| Compound | Symmetry | Case | Method | Remark | γ_surf [J/m²] |
|---|---|---|---|---|---|
| RuTaSi | Pnma, no. 62 | (101) surface plane | r²SCAN | - | 2.60 |
| Fe2HgO4 | Fd-3m, no. 227 | (100) surface plane | r²SCAN | may be polar | 0.86 |
| LaAg2F6 | C2/m | (001) surface, ending in Ag over F | r²SCAN | - | 0.33 |
| La2NCl3 | Ibam | (011) surface, ending in La over Cl | r²SCAN | - | 0.54 |
| Pd3Sr2Ge | R-3m, no. 166 | (01-12) surface plane, terminated by a half-occupied layer of PdGe over Sr | r²SCAN | - | 0.72 |
| SnSr3SeS3 | Cm, no. 8 | (010) surface plane | r²SCAN | - | 0.51 |
| Re2Ta3B2 | Cmmm, no. 65 | (111) surface plane | r²SCAN | - | 3.37 |
| Hg2AgBSe4 | I-4, no. 82 | (100) surface plane, 11.5 Å thin film | PET-OMat-S+D3(BJ) (machine-learned potential) | - | 0.58 |
| ZnPdY | P-62m, no. 189 | (10-10) surface plane, 12.5 Å thin film | HSE06 | doubtful: it includes the strain energy of another functional's geometry | 1.36 |
| Na2HOBr | P21/m, no. 11 | (010) surface plane, 7.4 Å thin film | r²SCAN | - | 0.35 |
| chalcopyrite AlCuTe2 | - | (102) surface plane | r²SCAN+rVV10 | - | 0.57 |
| InFeLa3S7 | P63, no. 173 | (10-10) surface plane, terminated by a half-occupied layer of Fe over S, S, S, La, LaS, InS, La, S, S, S, S, La, InS, LaS, La, S, S, S, 2 Fe and S | r²SCAN | - | 0.59 |
| GaSe | P-6m2, no. 187 | (0001) surface plane | r²SCAN+rVV10 | - | 0.13 |
| AlMn4V3 | Im-3m, no. 229 | (310) surface plane | r²SCAN+rVV10 | - | 2.53 |
| HfZr5N5 | C2/m | (100) surface, 4.8 Å film | HSE06 | doubtful: it includes the strain energy of another functional's geometry | 3.06 |
| Zn3Sc3N | Fd-3m, no. 227 | (211) surface plane | r²SCAN | - | 1.62 |